Simulation summary

Crystal; Space group; System; Method; Remark; Defect formation enthalpy ΔH_f [eV]
CsAgSiAs2; C2/m; neutral As vacancy, 30-atom cell, from the pure elements; r2SCAN meta-GGA; -; 2.3
TiWP₂; P-3m1; neutral Tiᵢ, 36-atom supercell, elemental reference states; BEEF-vdW; -; 3.5
MnNi5Sb; P4/mmm; neutral Sb vacancy, 28-atom cell, from the pure elements; BEEF-vdW; doubtful: it includes the strain energy of another functional's geometry; 2.7
LaInO₃; P6₃cm; neutral v_In, In-rich limit; r2SCAN meta-GGA; -; 7.9
CaLa₃Pt₈; R3m; neutral v_Pt (site 2 of 4), 48-atom supercell, elemental reference states; TM; doubtful: it includes the strain energy of another functional's geometry; 2.8
BaCaZn₂Ga₂; P-3m1; neutral v_Zn, 24-atom supercell, elemental reference states; r2SCAN-L; doubtful: it includes the strain energy of another functional's geometry; 1.2
GaAl₃P₃As; Amm2; neutral As_Al (next to 4 P), 32-atom supercell, elemental reference states; PET-OMat-S (machine-learned potential); -; 2.5
Ag₃CuIn₈; P422; neutral Cu_Ag (site 1 of 3), 24-atom supercell, elemental reference states; r2SCAN+SOC; doubtful: it includes the strain energy of another functional's geometry; 0.0
TiCoSi; Pnma; neutral v_Si, Si-rich limit; r2SCAN meta-GGA; -; 4.1
CuAlSeS; I2₁2₁2₁; neutral v_S, S-rich limit; r2SCAN meta-GGA; -; 3.6
Hf₃Si₃N₈; C2; neutral v_N (site 3 of 4), 28-atom supercell, elemental reference states; DFT (PBEsol); -; 3.3
HfFeRhIn; F-43m; neutral Rh vacancy, 32-atom cell, from the pure elements; DFT (PBEsol); doubtful; 2.3